[PET-MAD-S 1.6 (machine-learned potential)] Sn2Si3 (space group C2/m): cell volume = 507.3 Å³, number of formula units Z = 4
[GGA-PBEsol] La3S4 (space group I-43d): cell volume = 638.4 Å³, number of formula units Z = 4